Calculated properties

NbCoRu in C2/m | r2SCAN | cell volume per atom 14.0 Å^3/atom
Ba₈IrPt₂Ag in P2/m | r2SCAN | cell volume per atom 44.7 Å^3/atom
LiPaSnSe₄ in Imma | r2SCAN+rVV10 | cell volume per atom 28.9 Å^3/atom
CaPbO₃ (calcium metaplumbate) in Pnma | r2SCAN | cell volume per atom 13.7 Å^3/atom